Simulation summary

## CoMnO2 in I-42d
r2SCAN+U results
conventional cell volume: 200.5 Å³
number of formula units Z: 4

## BaGe2O4 in P21/c
r2SCAN meta-GGA results
conventional cell volume: 494.8 Å³
number of formula units Z: 4
volume per atom: 17.67 Å³

## Sr₆FeIr₂O₁₂ in C2/m
PBE+U results
conventional cell volume (Z = 2): 597.2 Å³

## YAlC in Cmcm
r2SCAN meta-GGA results
conventional cell volume (Z = 4): 196.6 Å³

## YCuIn in P6₃/mmc
HSE06 hybrid DFT results
conventional cell volume: 131.4 Å³
number of atoms in the cell: 6
volume per atom: 21.90 Å³

## Ba₂Pt₄InSb₃ in P4̄m2
r2SCAN meta-GGA results
conventional cell volume (10 atoms): 242.0 Å³

## Sr₂Sc₂O₅ in C2/m
r2SCAN meta-GGA results
conventional cell volume: 265.3 Å³
number of formula units Z: 2

## Gd₃Ag₂Al in P4/mmm
HSE06 hybrid DFT results
conventional cell volume (Z = 1): 148.9 Å³

## UCl3·6H2O in P2/c
r2SCAN+rVV10 results
conventional cell volume (Z = 2): 501.2 Å³

## Ni₆Ga₈Al in R3̄
DFT (PBEsol) results
conventional cell volume (hexagonal axes): 606.6 Å³
number of atoms in the cell: 45
volume per atom: 13.48 Å³

## In₆Al₃GaP₁₀ in C2
GFN1-xTB (tight binding) results
conventional cell volume: 975.7 Å³
number of formula units Z: 2
volume per atom: 24.39 Å³

## NbW₂ in C2/m
r2SCAN meta-GGA results
conventional cell volume: 197.8 Å³
number of formula units Z: 4